DFT results

Formula	Method	Remark	Theoretical electronic band gap of the slab model [eV]
SiO2(amorphous)/HfO2(largely crystalline) with a layer of 50% La–50% Sc mixed oxide	r2SCAN with HSE06's opening	a learned potential made the glass	5.164
SiO2(amorphous)/HfO2(largely crystalline) with a layer of 75% Ga–25% Nd mixed oxide	r2SCAN with HSE06's opening	a learned potential made the glass; 4f levels left out	4.878
SiO2(amorphous)/HfO2(largely crystalline) with a layer of 75% Na–25% Ga mixed oxide	r2SCAN with HSE06's opening	a learned potential made the glass	4.723